Computed values

## Mg₂ScPd₃ (P4/mmm)
rev-vdW-DF2 results
average DOS within approximately ±0.2 eV of the Fermi level: 0.462 states/eV per atom

## La2CuMnO6 (C2/m)
r²SCAN+U results
distance between the nearest manganese and oxygen atoms: 1.89 Å
distance between the nearest copper and oxygen atoms: 1.96 Å
distance between the nearest lanthanum and oxygen atoms: 2.37 Å

## Hf4TlInC2 (P-6m2)
r2SCAN results
mean atomic volume: 17.7 Å³/atom

## YbAuIn₂ (Cmcm), (001) face, 7.5 Å thick film
HSE06 results
work function Φ: 4.02 eV

## CuAl3P2Te2 (P-4m2)
MACE-MPA-0 (machine-learned potential) results
ΔE_f: -0.45 eV/atom

## HgMnI3 (P-1)
r²SCAN+U+rVV10 results
electron density-of-states effective mass: 3.7 mₑ
effective density of states at the conduction band edge at room temperature: 1.8e+20 per cm³
energy distance to the next-lowest conduction band with the same spin orientation: 0.03 eV
m_h*: 2.5 mₑ
density-of-states mass m_d* for holes: 3.9 mₑ
effective density of states at the valence band edge at room temperature: 1.9e+20 per cm³

## GdAu (Cmcm), (010) face, Gd-terminated, with Au beneath
r2SCAN results
surface relaxation Δz of the outer Gd atoms (relative to the slab center, outward positive): -0.10 Å

## SrAg2GaGe (I4mm)
r2SCAN results
stiffness matrix element C33: 106.9 GPa
stiffness matrix element C44: 34.96 GPa
polycrystalline Poisson's ratio ν (Hill average): 0.296
v_L (polycrystal): 3.980 km s⁻¹
transverse sound velocity v_t of the polycrystalline aggregate: 2.141 km s⁻¹
Debye temperature (elastic): 255.6 K

## alpha-NbPd₃, (001) in-plane biaxial strain of +1.2%
SCAN results
average DOS within approximately ±0.2 eV of the Fermi level: 0.439 states/eV per atom
Fermi velocity averaged over the Fermi surface: 4.752 10⁵ m/s
total energy per atom referenced to zero strain: 3.964 meV/atom
mean in-plane normal stress in the tension-positive convention: 3.536 GPa

## KCrV₂O₇ (P2/c)
r²SCAN+U results
G-modulus: 43.4 GPa
Young's modulus: 108 GPa
Poisson ratio (ν): 0.25
density ρ: 3.84 g/cm^3
bulk modulus (K): 59.2 GPa
elastic anisotropy index Aᵁ: 2.4

## Sr₅Ti₂N₆ (C2/c), Ti vacancy defect, in the growth environment that most promotes this defect
r²SCAN with HSE06 band edges results
remark: further charges may be stable
E_form at the VBM (q = +4): 0.42 eV
E_form at the VBM (q = +3): 0.82 eV
E_form at the VBM (q = +2): 0.21 eV
E_form at the VBM (q = +1): 1.77 eV
E_form at the VBM (q = 0): 3.33 eV
E_form at the VBM (q = -1): 4.85 eV

## Sn3TeSe2 (Pnma)
r²SCAN+rVV10 results
bulk modulus K: 28 GPa

## EuAgTeF (P4/nmm)
r2SCAN results
lowest optical-branch frequency at the BZ center (negative for an imaginary mode): 47.64 1/cm

## C16H14N2O10 (P-1)
r²SCAN+rVV10 results
C 2p PDOS per atom integrated over occupied states: 2.5
mean energy of the filled carbon 2p states measured from the valence band edge: -5.24 eV
H 1s PDOS per atom integrated over occupied states: 0.5
mean energy of the filled hydrogen 1s states measured from the valence band edge: -6.81 eV
O 2p PDOS per atom integrated over occupied states: 4.7
mean energy of the filled oxygen 2p states measured from the valence band edge: -4.39 eV

## Ca₂PN₃ (Cmce), (010) face, Ca-terminated, with N beneath, from the bulk band edges
r2SCAN results
surface ionization energy: 2.40 eV

## ordered HgTe₀.₅S₀.₅ (P4̄m2), (100) face, HgTe-terminated, with HgS beneath
r²SCAN+rVV10 results
work function Φ: 5.02 eV

## PdRhSe4 (P2/m)
r²SCAN+rVV10 results
interlayer distance in the bulk crystal: 4.96 Å
shortest interlayer contact: 2.99 Å

## C₁₂H₈Cl₆O₂ (P1̄)
r²SCAN+rVV10 results
C 2p PDOS per atom integrated over occupied states: 2.6
mean energy of the filled carbon 2p states measured from the valence band edge: -5.10 eV
H 1s PDOS per atom integrated over occupied states: 0.7
mean energy of the filled hydrogen 1s states measured from the valence band edge: -5.23 eV
O 2p PDOS per atom integrated over occupied states: 4.4
mean energy of the filled oxygen 2p states measured from the valence band edge: -3.50 eV

## Pb₂BiTaO₆ (P4/mmm), at p = 6 GPa
r2SCAN results
mean atomic volume: 14.6 Å³/atom

## Li₈MnO₆ (R3̄)
r²SCAN+U results
distance between the nearest lithium and oxygen atoms: 1.86 Å
distance between the nearest manganese and oxygen atoms: 1.95 Å

## C₅H₆N₂O₄ (P1̄)
r²SCAN+rVV10 results
E above hull: 210 meV/atom
E_coh: 4.85 eV/atom
density ρ: 1.71 g/cm^3

## dinickel boride (Ni₂B) (I4/mcm)
r2SCAN results
energy of cohesion: 5.43 eV/atom

## Na₃HoI₆ (C2)
r²SCAN+rVV10 results
mean atomic volume: 37.2 Å³/atom

## La₄In (P2₁/c)
r2SCAN results
G-modulus: 8.5 GPa
Young's modulus: 23.5 GPa
Poisson ratio (ν): 0.38
density ρ: 6.63 g/cm^3
bulk modulus (K): 33.2 GPa
elastic anisotropy index Aᵁ: 25

## CsTmZrSe4 (P-1)
r²SCAN+rVV10 results
bulk modulus K: 30 GPa

## NbNiGe (Pnma), (001) face, Ni-terminated, with Ge beneath
r2SCAN results
scalar surface stress ½ Tr f (positive if tensile): 2.3 N/m

## TiCo₆Si₆ (P6/mmm)
r2SCAN results
average imaginary part of the interband relative permittivity (800–2500 nm): 33

## LiPd2 (R-3m), spin-orbit: if heavy
phonons alone in r²SCAN, at 300 K results
ρ_ph(300 K) from r2SCAN with any SOC correction: 5.34 uOhm cm
electron MFP at room temperature (r²SCAN, incl. SOC correction if any): 16.6 nm

## TaNiAl (Amm2)
r2SCAN results
average QTAIM charge of Ta: 0.57 e
average QTAIM charge of Ni: -1.62 e
average QTAIM charge of Al: 1.06 e

## Cs₂Ag₂NpTe₄ (C2/m)
r²SCAN+rVV10 shifted to the HSE06 gap results
computed E_onset − E_g: 0.41 eV
direct-transition absorption onset at α = 10 × 10⁴ cm⁻¹: 1.72 eV
linear absorption coefficient (direct transitions, 589 nm): 9.6 per μm
photovoltaic efficiency limit of a 0.5 μm film from direct optical transitions: 17.9 %

## ordered ScTe₀.₅S₀.₅ (R3m)
r2SCAN results
CIELAB lightness: 67
a* value: 6
CIE b*: 8
colour coordinate C* (CIELAB): 11

## MgCu₄ZnGa₂ (P4/mmm)
r2SCAN results
unscreened Drude plasma frequency ħω_p: 7.93 eV
minimum unscreened plasma energy over polarizations: 7.48 eV
lowest plasmon energy: 13.96 eV
fraction of incident sunlight absorbed by an opaque specimen: 29 %
daylight transmittance of a 10 nm film: 16 %
hyperbolic bandwidth: 0.00 eV